DFT results

Formula & Space group & Case & Theory & Remark & Result & experimental value \\
\hline
orthorhombic Cd1 S3 Sb1 Tl1 & Pmn2$_1$ & - & r2SCAN meta-GGA & - & density ρ 5.08 g/cc; formation energy ΔE$_{cp}$ relative to the most competing phases 27 meV per atom; atomization energy per atom 2.95 eV/atom & - \\
orthorhombic K2 O2 Zn1 & Ibam & - & r2SCAN meta-GGA & - & max. polar LO freq. 485 cm⁻¹ & - \\
GdSi2 on GaN(10-10) & - & - & r2SCAN with HSE06 band edges & this method failed its lab check; 4f levels left out & n-type Schottky barrier 0.97 eV; p-type Schottky barrier 2.19 eV & - \\
monoclinic As4 Fe1 & C2/c & - & r2SCAN meta-GGA & - & average Bader charge of Fe 0.33 e; average Bader charge of As -0.08 e & - \\
P63mc CdS(10-10) on P21/c HfO2(11-1) & - & - & r2SCAN+rVV10 with HSE06 band edges & - & VBM of CdS relative to HfO$_2$ 1.89 eV; CBM of CdS relative to HfO$_2$ -1.59 eV & - \\
BP(110) [F-43m] with a SnS(100) [Pnma] overlayer & - & - & r2SCAN+rVV10 & - & interfacial work of separation 1.11 J/m^2; minimum atom–atom distance between film and substrate 1.92 Å; interface dipole potential -1.57 eV & - \\
trigonal Cu2 Sc1 Si2 Y1 & P-3m1 & - & r2SCAN meta-GGA & - & bulk modulus B 105 GPa & - \\
NiSiF6·6H2O & R-3 & - & r2SCAN+U+rVV10 & - & energy above the convex hull 0.0 meV per atom; density ρ 2.32 g/cc & density = 2.13 g/cm³ (trigonal) \\
monoclinic Al3 Ga2 Mg1 & C2/m & - & r2SCAN meta-GGA & - & real relative permittivity (n² − k²) at 633 nm -50; dielectric loss factor ε″ at 633 nm wavelength 28 & - \\
trigonal Bi1 Cl6 K1 Sr1 & P-31c & - & r2SCAN shifted to the HSE06 gap with spin–orbit coupling & - & refractive index at 589 nm (E ⊥ c) 1.87; refractive index along the c axis at 589 nm 1.84 & - \\
tetragonal Pd2 Zr1 (001) surface & I4/mmm & - & r2SCAN meta-GGA & - & surface energy per unit area 1.7 J/m^2 & - \\
tetragonal Ga2 S2 Te1 & I4$_1$md & F$_{\mathrm{S}}$ defect & HSE06 hybrid DFT & - & ε(-/+) − E$_v$ 1.62 eV; E$_c$ − ε(-/+) 1.40 eV & - \\
hexagonal Br1 F2 Rb1 & P6$_3$/mmc & - & HSE06 hybrid DFT & - & calculated VBM–CBM gap 4.6 eV & - \\
SrPtSn2 & Cmcm & - & r2SCAN meta-GGA & - & elastic constant C$_{11}$ 94.3 GPa; elastic constant C$_{12}$ 49.9 GPa; elastic constant C$_{13}$ 32.9 GPa; elastic constant C$_{22}$ 123 GPa; elastic constant C$_{23}$ 68.9 GPa; elastic constant C$_{33}$ 116 GPa & - \\
Y3HfN4 & Cmmm & - & r2SCAN meta-GGA & - & nearest-neighbour Hf–N distance 2.29 Å; nearest-neighbour Y–N distance 2.39 Å & - \\
Ba3F8 & Cm & - & HSE06 hybrid DFT & - & maximum absolute site-projected moment within F spheres 0.52 μB & - \\
NbWB3 & Cmcm & (010) surface, ending in W over B & r2SCAN meta-GGA & - & work function Φ 4.2 eV & - \\
hexagonal Cs1 H3 Ni1 & P6$_3$/mmc & - & HSE06 hybrid DFT & - & calculated smallest direct band-gap energy E$_g$,dir 3.02 eV & - \\
HfZrO$_4$ (hafnium zirconate) & Pc & Y$_{\mathrm{Zr}}$–F$_{\mathrm{O}}$ complex, modeled as an ordered alloy & HSE06 hybrid DFT & - & metastable ε(-/0) − E$_v$ 5.44 eV; metastable E$_c$ − ε(-/0) 0.14 eV; metastable ε(2-/-) − E$_v$ 5.42 eV; metastable E$_c$ − ε(2-/-) 0.17 eV & - \\
monoclinic Cu3 O4 Ti1 & C2/m & - & r2SCAN meta-GGA & - & density ρ 5.30 g/cc; formation energy ΔE$_{cp}$ relative to the most competing phases 34 meV per atom; atomization energy per atom 5.06 eV/atom & - \\
tetragonal Au8 Cu4 Sr1 (001) surface & I4/mmm & - & r2SCAN meta-GGA & - & work function Φ 4.3 eV & - \\
hexagonal As1 Au1 Li2 & P6$_3$/mmc & - & DFT (PBEsol) & - & stiffness matrix element C33 80.56 GPa; stiffness matrix element C44 17.75 GPa; Poisson's ratio (Voigt–Reuss–Hill average) 0.302; polycrystalline longitudinal sound velocity 3.608 km/s; transverse acoustic velocity v$_T$ in polycrystalline form 1.920 km/s; θ$_D$^el 250.7 K & - \\
Cs2HgSb4S8 & P-1 & - & r2SCAN+rVV10 & - & hole mass 5° off the bc-plane normal 0.83 m_e; effective mass of holes in a direction inclined at 9° to [011] 5.0 m_e; effective mass of holes in a direction inclined at 2° to [01−1] 19 m_e & - \\
Cr3N & C2221 & - & r2SCAN meta-GGA & - & formation enthalpy -0.3 eV/atom & - \\